Computed values

[r²SCAN] BaInNi (C2/m): calculated VBM–CBM gap = 0.0 eV